At the r2SCANh level, CuScS<sub>2</sub> (space group P3m1, #156) shows a formation energy of -1.5 eV per atom.
According to DFT-r2SCAN, Fe5Ga3Ge2 (space group P4/mmm) (no spin) has a formation energy of 0.2 eV per atom.
According to DFT-r2SCAN, Sr2HoCu2GaO7 (space group Ima2, orthorhombic) has a formation energy of -2.4 eV per atom.
According to DFT-r2SCAN, UIrGa<sub>5</sub> (space group P4/mmm, #123) has a formation energy of -0.5 eV per atom.
According to DFT-HSE06, La<sub>3</sub>Sc<sub>5</sub>O<sub>12</sub> (space group Ia-3d, #230) has a formation energy of -3.6 eV per atom.
At the SevenNet-0+D3(BJ) (machine-learned potential) level, GaAlSeS (space group P3m1, #156) shows a formation energy of -0.7 eV per atom.
According to DFT (LDA), InAl<sub>2</sub>PAs<sub>2</sub> (space group Cm, #8) (remark: doubtful: it includes the strain energy of another functional's geometry) has a formation energy of -0.4 eV per atom.
At the TM level, Hf3N4 (space group C2/m) (remark: doubtful: it includes the strain energy of another functional's geometry) shows a formation energy of -1.7 eV per atom.
At the DFT-r2SCAN level, La<sub>2</sub>Zn<sub>3</sub>Ga (space group Fmmm, #69) shows a formation energy of -0.5 eV per atom.
According to optB86b-vdW, triclinic RuP<sub>4</sub> has a formation energy of -0.5 eV per atom.
According to r2SCAN+rVV10, a random solid solution of Cu<sub>2</sub>CdSnTe<sub>3.6</sub>S<sub>0.4</sub> (space group I-42m, #121) has a formation energy of -0.3 eV per atom.
At the DFT (LDA) level, CaScCu<sub>2</sub>Ga<sub>2</sub> (space group P-3m1, #164) shows a formation energy of -0.5 eV per atom.
At the SevenNet-l3i5 (machine-learned potential) level, Pb<sub>2</sub>ZrO<sub>4</sub> (space group I4/mmm, #139) shows a formation energy of -1.9 eV per atom.
According to r2SCAN+rVV10, SrIn<sub>2</sub>SnBr<sub>6</sub> (space group R3, #146) has a formation energy of -1.2 eV per atom.
At the PBEsol+D3 level, AgAuCuSbSe4 (space group I-4) (remark: doubtful: it includes the strain energy of another functional's geometry) shows a formation energy of 0.0 eV per atom.
At the DFT-r2SCAN level, Sc<sub>2</sub>TiRh<sub>5</sub>B<sub>2</sub> (space group P4/mbm, #127) shows a formation energy of -0.9 eV per atom.